First-principles data

r2SCAN run on cubic Cu3 Sb1 Se4 in P-43m, no. 215 finished: bulk modulus = 66 GPa
PBEsol run on HfTiCu in I4mm finished: bulk modulus = 133 GPa
r2SCAN run on trigonal Al1 Be6 Cu1 Li1 in P3m1, no. 156 finished: bulk modulus = 110 GPa
PBEsol run on tetragonal Ru1 Si2 V5 in P-4m2, no. 115 finished: bulk modulus = 231 GPa